DFT results

Q: What does HSE06 give for PrPmO$_2$S in P3m1 (remark: 4f levels left out)?
A: The calculated least direct gap is 4.49 eV.

Q: What does r2SCAN+rVV10 give for CaPb$_3$S$_4$ in Cmmm?
A: The calculated least direct gap is 0.86 eV and the calculated band gap with spin-orbit coupling is 0.18 eV.

Q: What does HSE06 give for YBiF$_6$ in Fm-3m?
A: The calculated least direct gap is 6.93 eV, the calculated band gap with spin-orbit coupling is 5.69 eV and the calculated least direct gap with spin-orbit coupling is 5.69 eV.

Q: What does HSE06 give for CeSc$_2$Br$_6$ in C2/m?
A: The calculated least direct gap is 0.59 eV.